Computed values

Within r2SCAN, Cd2P3I [C2/c] is found to have a D_calc of 5.08 g/cm^3, a decomposition energy ΔE_d (compound minus competing phases) of 3 meV/atom and a cohesive energy (E_coh) of 2.59 eV/atom.